Computed values

KCoBr₃ (P6₃/mmc, No. 194) by r²SCAN+rVV10 -> unit cell volume 278.0 Å³, number of atoms in the cell 10
LaOBr (P4/nmm) by HSE06 (remark: doubtful: it relaxed to a cell whose proportions differ from the given one's by over 8%) -> unit cell volume (Z = 2) 141.5 Å³
LaIr₄B₄ (P4₂/n, No. 86) by r²SCAN -> unit cell volume (18 atoms) 235.8 Å³
RaSr₃Sn₄O₁₂ (Amm2, No. 38) by r²SCAN -> unit cell volume (Z = 2) 544.8 Å³
Cd₄SSe₂Te (P3m1, No. 156) by Stillinger-Weber (force field) -> unit cell volume (8 atoms) 227.1 Å³
MnAs (F-43m) by r²SCAN -> unit cell volume (Z = 4) 187.3 Å³
Sr2PdPtGe6 (Amm2) by PET-OMAD-S (machine-learned potential) -> unit cell volume 403.9 Å³, number of formula units Z 2
TaMoIr₂ (I4̄m2, No. 119) by MS-B86bl -> unit cell volume (8 atoms) 121.5 Å³
Tl₃Ga₃Se₅Te (Cm, No. 8) by r²SCAN+D3(BJ) -> unit cell volume 687.8 Å³, number of formula units Z 2
Sn2GeTe3 (P-3m1) by PBEsol -> unit cell volume 175.5 Å³, number of atoms in the cell 6
RhFe (I41/amd) by MACE-MPA-0 (machine-learned potential) -> unit cell volume 106.5 Å³, number of formula units Z 4
ThRh (Cmcm) by r²SCAN -> unit cell volume 185.8 Å³, number of formula units Z 4, volume per atom 23.23 Å³
ZnCd₃STe₃ (Cm, No. 8) by HSEsol+SOC -> unit cell volume 476.4 Å³, number of formula units Z 2
Ta₂MoSi (P4₂/n, No. 86) by r²SCAN -> unit cell volume 520.3 Å³, number of atoms in the cell 32
Sr₂NiRhGa₄ (Amm2, No. 38) by r²SCAN -> unit cell volume (16 atoms) 331.0 Å³, volume per atom 20.69 Å³
IrNiCu4Ag (Cm) by r²SCAN -> unit cell volume 176.5 Å³, number of atoms in the cell 14, volume per atom 12.61 Å³
BN (F-43m) by r²SCAN+D3(BJ)-ATM -> unit cell volume 46.83 Å³, number of formula units Z 4, volume per atom 5.854 Å³
CaI2 (P42/mnm) by PBE -> unit cell volume (6 atoms) 261.5 Å³
CsSi₄(SeH)₃Se₇ (R3, No. 146) by r²SCAN -> unit cell volume (hexagonal axes, 54 atoms) 1728 Å³
SbNOF₆ (P2₁, No. 4) by r²SCAN+rVV10 -> unit cell volume 242.6 Å³, number of formula units Z 2
Hg₅Se₄Te (R3m, No. 160) by PET-OMat-S (machine-learned potential) -> unit cell volume (hexagonal axes, 30 atoms) 961.3 Å³, volume per atom 32.04 Å³
Na4BCO3 (P-31m) by PBE -> unit cell volume 269.5 Å³, number of atoms in the cell 18
RbNaCu₆S₄ (Cm, No. 8) by r²SCAN -> unit cell volume 838.6 Å³, number of formula units Z 4
distrontium cuprate (Immm, No. 71) by r²SCAN+rVV10 -> unit cell volume 171.1 Å³, number of atoms in the cell 12
Mo2ReS4Se2 (Cm) by r²SCAN+D3(BJ) -> unit cell volume (18 atoms) 337.8 Å³, volume per atom 18.77 Å³
SiGe (Pmm2, No. 25) by r²SCAN -> unit cell volume (8 atoms) 170.7 Å³, volume per atom 21.34 Å³
Nb₅Cu (P4/mmm, No. 123) by MACE-MPA-0 (machine-learned potential) -> unit cell volume 103.7 Å³, number of atoms in the cell 6
Cu₃GaO₆ (C2/m, No. 12) by r²SCAN -> unit cell volume 203.6 Å³, number of formula units Z 2
BaLaNi₂Bi₂ (P3̄m1, No. 164) by HISS -> unit cell volume (6 atoms) 162.2 Å³
MgHg₃Te₄ (P4̄3m, No. 215) by r²SCAN -> unit cell volume (8 atoms) 280.7 Å³, volume per atom 35.09 Å³
RbMnVCl₆ (P312, No. 149) by r²SCAN -> unit cell volume 260.6 Å³, number of formula units Z 1
CrTiCN (R3m, No. 160) by SevenNet-l3i5 (machine-learned potential) -> unit cell volume (hexagonal axes) 113.2 Å³, number of atoms in the cell 12